Calculated properties

According to PET-OMAD-S (machine-learned potential), In3Ga4BSb8 [P3m1] has a shear modulus (Hill average) of 22.67 GPa, a Young's modulus (Hill average) of 58.71 GPa, an elastic constant C11 of 75.10 GPa, an elastic constant C12 of 34.42 GPa, an elastic constant C13 of 26.83 GPa and an elastic constant C33 of 104.8 GPa.
According to PET-OMAD-S (machine-learned potential), tetragonal NiCu₂In [P4/mmm, no. 123] has a shear modulus (Hill average) of 48.73 GPa, a Young's modulus (Hill average) of 130.7 GPa, an elastic constant C11 of 175.4 GPa, an elastic constant C12 of 129.0 GPa, an elastic constant C13 of 113.7 GPa and an elastic constant C33 of 171.6 GPa.
At the MACE-MPA-0+D3(BJ) (machine-learned potential) level, rhombohedral K₅AuSb₂ [R-3m, no. 166] shows a shear modulus (Hill average) of 7.71 GPa, a Young's modulus (Hill average) of 20.45 GPa, an elastic constant C11 of 38.07 GPa, an elastic constant C12 of 17.33 GPa, an elastic constant C13 of 6.38 GPa and an elastic constant C33 of 41.50 GPa.
According to PBEsol, inverse perovskite Sr₃SnO has a shear modulus (Hill average) of 38.84 GPa, a Young's modulus (Hill average) of 92.06 GPa, an elastic constant C11 of 96.47 GPa, an elastic constant C12 of 24.82 GPa, an elastic constant C44 of 41.00 GPa and a Poisson's ratio (Hill average) of 0.185.
At the PET-OMAD-S (machine-learned potential) level, monoclinic Mg₃ZrTi₂N₆ [C2/m, no. 12] shows a shear modulus (Hill average) of 139.8 GPa, a Young's modulus (Hill average) of 338.7 GPa, a highest zone-centre vibration of the computed cell of 684.4 cm⁻¹, an energy of mixing from MgTiN2 and MgZrN2 in the R-3m structure of 22.87 meV/atom, a Poisson's ratio (Hill average) of 0.211 and a longitudinal speed of sound in a polycrystal of 9.069 km/s.
At the PET-OMat-S (machine-learned potential) level, Ca2PtP [Amm2] shows a shear modulus (Hill average) of 26.12 GPa, a Young's modulus (Hill average) of 68.16 GPa, a Poisson's ratio (Hill average) of 0.305, a longitudinal speed of sound in a polycrystal of 4.129 km/s, a transverse speed of sound in a polycrystal of 2.188 km/s and an elastic Debye temperature of 254.9 K.
At the SevenNet-l3i5 (machine-learned potential) level, tetragonal VNbMoMn [P4₂/mmc, no. 131] shows a shear modulus (Hill average) of 39.02 GPa, a Young's modulus (Hill average) of 109.8 GPa, an elastic constant C11 of 241.3 GPa, an elastic constant C12 of 164.8 GPa, an elastic constant C13 of 172.1 GPa and an elastic constant C33 of 260.2 GPa.
According to PBEsol, monoclinic Cs₂AcLaSe₃S [Pm, no. 6] has a shear modulus (Hill average) of 18.52 GPa, a Young's modulus (Hill average) of 47.05 GPa, a highest zone-centre vibration of the computed cell of 197.2 cm⁻¹, an energy of mixing from Cs2AcLaS4 and Cs2AcLaSe4 in the P2/m structure of 5.086 meV/atom, a Poisson's ratio (Hill average) of 0.270 and a longitudinal speed of sound in a polycrystal of 3.332 km/s.
According to PET-OMAD-S (machine-learned potential), orthorhombic Li₂CdLa₃Pd₃ [Amm2, no. 38] has a shear modulus (Hill average) of 19.58 GPa, a Young's modulus (Hill average) of 52.26 GPa, a highest zone-centre vibration of the computed cell of 341.8 cm⁻¹, an energy of mixing from LiLaPd and CdLaPd in the P-62m structure of -9.944 meV/atom, a Poisson's ratio (Hill average) of 0.335 and a longitudinal speed of sound in a polycrystal of 3.300 km/s.
At the PET-OMat-S (machine-learned potential) level, rhombohedral Ga₄BAs₃Sb₂ [R3m, no. 160] shows a shear modulus (Hill average) of 30.97 GPa, a Young's modulus (Hill average) of 78.43 GPa, an elastic constant C11 of 93.53 GPa, an elastic constant C12 of 35.98 GPa, an elastic constant C13 of 30.16 GPa and an elastic constant C33 of 126.0 GPa.
At the MACE-MPA-0+D3(BJ) (machine-learned potential) level, rhombohedral lithium thioindate (LiInS₂) [R-3m, no. 166] shows a shear modulus (Hill average) of 42.12 GPa, a Young's modulus (Hill average) of 104.2 GPa, an elastic constant C11 of 143.6 GPa, an elastic constant C12 of 47.12 GPa, an elastic constant C13 of 32.80 GPa and an elastic constant C33 of 96.15 GPa.
According to MACE-MPA-0 (machine-learned potential), tetragonal BaInGaTe₄ [P-42m, no. 111] has a shear modulus (Hill average) of 11.93 GPa, a Young's modulus (Hill average) of 29.15 GPa, an elastic constant C11 of 27.08 GPa, an elastic constant C12 of 10.59 GPa, an elastic constant C13 of 8.62 GPa and an elastic constant C33 of 52.29 GPa.
At the MACE-MPA-0 (machine-learned potential) level, monoclinic Ta₂Ge₃ [C2/m, no. 12] shows a shear modulus (Hill average) of 77.43 GPa, a Young's modulus (Hill average) of 204.0 GPa, a Poisson's ratio (Hill average) of 0.318, a longitudinal speed of sound in a polycrystal of 5.006 km/s, a transverse speed of sound in a polycrystal of 2.588 km/s and an elastic Debye temperature of 337.8 K.
According to PET-MAD-S 1.6 (machine-learned potential), rhombohedral TiSn₃S₈ [R-3m, no. 166] has a shear modulus (Hill average) of 28.26 GPa, a Young's modulus (Hill average) of 70.60 GPa, an elastic constant C11 of 88.07 GPa, an elastic constant C12 of 28.85 GPa, an elastic constant C13 of 23.03 GPa and an elastic constant C33 of 96.47 GPa.
At the SevenNet-0 (machine-learned potential) level, orthorhombic BaAuO₂ [Cmmm, no. 65] shows a shear modulus (Hill average) of 22.30 GPa, a Young's modulus (Hill average) of 60.41 GPa, a Poisson's ratio (Hill average) of 0.354, a longitudinal speed of sound in a polycrystal of 3.483 km/s, a transverse speed of sound in a polycrystal of 1.655 km/s and an elastic Debye temperature of 208.9 K.
According to PET-MAD-S 1.6 (machine-learned potential), monoclinic KRbLaBiSe₄ [P2/m, no. 10] has a shear modulus (Hill average) of 18.87 GPa, a Young's modulus (Hill average) of 47.61 GPa, a highest zone-centre vibration of the computed cell of 157.9 cm⁻¹, an energy of mixing from Rb2LaBiSe4 and K2LaBiSe4 in the P2/m structure of 5.659 meV/atom, a Poisson's ratio (Hill average) of 0.262 and a longitudinal speed of sound in a polycrystal of 3.407 km/s.
At the MACE-MPA-0 (machine-learned potential) level, Zr3Hf2NbN6 [P3m1] shows a shear modulus (Hill average) of 121.6 GPa, a Young's modulus (Hill average) of 316.6 GPa, an elastic constant C11 of 420.5 GPa, an elastic constant C12 of 176.5 GPa, an elastic constant C13 of 203.7 GPa and an elastic constant C33 of 392.6 GPa.
At the r2SCAN level, triclinic Zn₃PbHg₂S₆ [P1, no. 1] (lattice fixed to that of Zn₃CdHg₂S₆) shows a shear modulus (Hill average) of 11.30 GPa, a Young's modulus (Hill average) of 32.29 GPa, a Poisson's ratio (Hill average) of 0.429, a longitudinal speed of sound in a polycrystal of 3.843 km/s and a transverse speed of sound in a polycrystal of 1.356 km/s.
According to MACE-MPA-0 (machine-learned potential), rhombohedral ordered Na₀.₈Li₀.₂I [R-3m, no. 166] has a shear modulus (Hill average) of 8.09 GPa, a Young's modulus (Hill average) of 20.70 GPa, an elastic constant C11 of 25.07 GPa, an elastic constant C12 of 11.06 GPa, an elastic constant C13 of 10.33 GPa and an elastic constant C33 of 27.31 GPa.
According to HSE06, rhombohedral Hf₂Mn₃Fe [R-3m, no. 166] (remark: doubtful) has a shear modulus (Hill average) of 75.36 GPa, a Young's modulus (Hill average) of 181.7 GPa, an elastic constant C11 of 214.0 GPa, an elastic constant C12 of 63.79 GPa, an elastic constant C13 of 37.90 GPa and an elastic constant C33 of 218.7 GPa.
According to PBEsol, monoclinic AlGaPSb [Pm, no. 6] has a shear modulus (Hill average) of 35.18 GPa, a Young's modulus (Hill average) of 89.42 GPa, a highest zone-centre vibration of the computed cell of 416.0 cm⁻¹, an energy of mixing from Ga2PSb and Al2PSb in the Pmn21 structure of 3.514 meV/atom, a Poisson's ratio (Hill average) of 0.271 and a Vickers hardness (empirical estimate) of 5.313 GPa.
According to HSE06, cubic VRh [Pm-3m, no. 221] (remark: doubtful: the cell is unstable against strain in DFT) has a shear modulus (Hill average) of 84.93 GPa, a Young's modulus (Hill average) of 221.2 GPa, an elastic constant C11 of 300.2 GPa, an elastic constant C12 of 129.7 GPa, an elastic constant C44 of 84.72 GPa and a Poisson's ratio (Hill average) of 0.302.
At the SevenNet-l3i5 (machine-learned potential) level, tetragonal Na₅PS [P4/mmm, no. 123] shows a shear modulus (Hill average) of 16.93 GPa, a Young's modulus (Hill average) of 42.03 GPa, an elastic constant C11 of 63.40 GPa, an elastic constant C12 of 3.48 GPa, an elastic constant C13 of 18.25 GPa and an elastic constant C33 of 38.57 GPa.
According to r2SCAN, zinc-blende SnC [F-43m] has a shear modulus (Hill average) of 92.86 GPa, a Young's modulus (Hill average) of 227.2 GPa, a highest zone-centre vibration of the computed cell of 639.2 cm⁻¹, an energy of mixing from C and Sn in the Fd-3m structure of 696.7 meV/atom, a Poisson's ratio (Hill average) of 0.223 and a longitudinal speed of sound in a polycrystal of 6.219 km/s.